{"formula": "cubic PtAl3", "sg": "#223", "xc": "DFT-PBEsol", "N(E) within ~0.2 eV of E_F [states/eV per atom]": 0.319, "Voigt–Reuss–Hill shear modulus [GPa]": 48.83, "modulus of elasticity (Hill average) [GPa]": 131.0, "elastic stiffness coefficient c11 [GPa]": 181.3, "elastic stiffness coefficient c12 [GPa]": 115.5, "elastic stiffness coefficient c44 [GPa]": 63.67}
{"formula": "tetragonal nitinol", "sg": "#129", "xc": "DFT-PBE", "N(E) within ~0.2 eV of E_F [states/eV per atom]": 1.230, "mean magnitude of the group velocity on the Fermi surface [10⁵ m/s]": 2.171}
{"formula": "tetragonal Pb2Pd", "sg": "#140", "case": "(1 0 1) surface, 6.8 Å film", "xc": "DFT (LDA)", "remark": "doubtful", "N(E) within ~0.2 eV of E_F [states/eV per atom]": 0.694}
{"formula": "rhombohedral cadmium germanium nitride", "sg": "#160", "xc": "DFT (LDA)", "N(E) within ~0.2 eV of E_F [states/eV per atom]": 0.137}
{"formula": "trigonal Nb2B", "sg": "#164", "case": "on the lattice of Nb2C", "xc": "BLYP", "N(E) within ~0.2 eV of E_F [states/eV per atom]": 0.668, "mean magnitude of the group velocity on the Fermi surface [10⁵ m/s]": 3.919}
{"formula": "cubic chromium", "sg": "#229", "experiment": "shear modulus 114.72 GPa (cubic, 298 K), Young's modulus 279 GPa (bcc), C11 350 GPa (bcc, single crystal, 298 K), C12 66 GPa (single crystal)", "xc": "DFT (LDA)", "remark": "doubtful", "N(E) within ~0.2 eV of E_F [states/eV per atom]": 0.676, "mean magnitude of the group velocity on the Fermi surface [10⁵ m/s]": 5.580, "Voigt–Reuss–Hill shear modulus [GPa]": 134.3, "modulus of elasticity (Hill average) [GPa]": 352.7, "elastic stiffness coefficient c11 [GPa]": 581.5, "elastic stiffness coefficient c12 [GPa]": 180.0}
{"formula": "RuAl", "sg": "Pm-3m", "case": "on the lattice of CoAl", "xc": "DFT-PBE", "N(E) within ~0.2 eV of E_F [states/eV per atom]": 0.654, "mean magnitude of the group velocity on the Fermi surface [10⁵ m/s]": 6.509}
{"formula": "rutile-type ruthenium dioxide", "xc": "RPBE", "N(E) within ~0.2 eV of E_F [states/eV per atom]": 0.592}